Calculations on CaInBr$_3$ [Cmcm] with PET-OMat-S (machine-learned potential) yield a volume of the unit cell of 682.5 Å³ and a number of atoms in the cell of 20.

With r2SCAN+D3(BJ), we obtain for Cs$_2$PoI$_6$ [Fm$\bar{3}$m] a unit cell volume of 1662 Å³ and a number of atoms in the cell of 36.

With r²SCAN, we obtain for CoPS$_3$ (cobalt phosphorus trisulfide) [C2/m] a cell volume of 397.4 Å³, a number of formula units Z of 4 and a volume per atom of 19.87 Å³.

Calculations on α-cesium bifluoride [I4/mcm] with LDA yield a unit cell volume (Z = 4) of 267.0 Å³ and a volume per atom of 16.69 Å³.

Calculations on MnGaSe$_2$I [P2/m] with PBEsol yield a cell volume of 128.3 Å³ and a number of formula units Z of 1.

With PBEsol, we obtain for Ba$_3$Au [P6$_3$/mcm] a unit cell volume (8 atoms) of 390.0 Å³.

Calculations on Sr3Au2Zn2As4 [P-3m1] with r²SCAN yield a unit cell volume (Z = 1) of 263.7 Å³ and a volume per atom of 23.97 Å³.

With HSE06+D3, we obtain for Hg5Te4S [R3m] a cell volume (hexagonal axes) of 951.0 Å³ and a number of formula units Z of 3.

Calculations on SnPb$_9$Si$_6$ [P3m1] with PET-MAD-S 1.6 (machine-learned potential) yield a unit cell volume (Z = 1) of 518.0 Å³.

Calculations on Ca$_5$B$_3$N$_6$ [Im$\bar{3}$m] with r²SCAN yield a cell volume V (Z = 2) of 395.9 Å³.

With r²SCAN, we obtain for Fe$_3$Pb [P4mm] (remark: not the ground state) a unit cell volume (Z = 1) of 60.48 Å³.

With r²SCAN, we obtain for NaPdH [I4/mmm] a volume of the unit cell (24 atoms) of 349.7 Å³.